First-principles data

crystal & case & theory & largest dynamically screened local magnetic moment along a single axis in the paramagnetic phase (DMFT) [Bohr magnetons] & largest DMFT instantaneous on-site magnetic moment (z component) [Bohr magnetons] \\
\hline
melilite-type CuBa$_{2}$Ge$_{2}$O$_{7}$ & double counting: following, bands: pbesol, kelvin: 600 & PBEsol+DMFT at 600 K with no U on the anions, paramagnetic & 0.90 & 0.96 \\